Calculated properties

Q: What does HSE06 hybrid DFT give for PrOsPO (space group P4/nmm) (remark: 4f levels left out)?
A: The theoretical band gap is 0.00 eV.

Q: What does HSE06 hybrid DFT give for Ca3Ta2O8 (calcium tantalum oxide) (space group I4_1/a)?
A: The theoretical band gap is 5.86 eV.

Task: estimate the HSE06+D3(BJ) result for HgGaBr4 (mercury gallium bromide) (space group P-1) (at p = 6 GPa).
Answer: theoretical band gap 3.27 eV

Q: What does HSE06 hybrid DFT give for NiTeS2 (space group R-3m)?
A: The theoretical band gap is 0.00 eV.

Task: estimate the HSE06 hybrid DFT result for Zn2SnGeP4 (space group I-4).
Answer: theoretical band gap 1.90 eV

Experimentally, Zn3P2 (P42/nmc) at ambient pressure has a band gap of 1.5 eV (300 K, direct).
Task: estimate the B3LYP result for tetragonal zinc phosphide (at p = 20 GPa).
Answer: theoretical band gap 1.32 eV

Task: estimate the r2SCAN meta-GGA result for CaRu2Zn2C (calcium ruthenium zinc carbide) (space group P4/mmm).
Answer: theoretical band gap 0.00 eV

Q: What does r2SCAN meta-GGA give for Cu2ZnGeTe4 (space group Ama2) (+1.5% strain along [010], no Poisson relaxation)?
A: The theoretical band gap is 0.00 eV.

Task: estimate the HSE06 hybrid DFT result for silicon dicarbide (space group R-3m).
Answer: theoretical band gap 1.59 eV

Q: What does DFT (PBEsol) give for AlBP2 (space group R3m)?
A: The theoretical band gap is 0.35 eV.

Q: What does r2SCAN meta-GGA give for Sc3Ir4Al (space group Pmmm)?
A: The theoretical band gap is 0.00 eV.

Q: What does HSE06 hybrid DFT give for Ca4GeBi (space group C2/c)?
A: The theoretical band gap is 0.00 eV.

Q: What does HSE06 hybrid DFT give for SrGeSe2 (space group Pmc2_1)?
A: The theoretical band gap is 1.18 eV.

Q: What does r2SCAN meta-GGA give for Y2O2(O2) (space group C2/m)?
A: The theoretical band gap is 4.37 eV.

Task: estimate the HSE06 hybrid DFT result for Hf3Pd4Sb4 (space group I-42m).
Answer: theoretical band gap 0.78 eV

Task: estimate the r2SCAN+U result for Mn6O7F5 (space group P1).
Answer: theoretical band gap 0.26 eV